DFT results

HgTe (mercury telluride) [P4_2/mnm, #136], (301)-oriented surface by r2SCAN+rVV10 -> γ_surf 0.2 J m⁻²